Computed values

r2SCAN meta-GGA run on PuNi4 (C2/m) finished: heat of formation = -0.2 eV per atom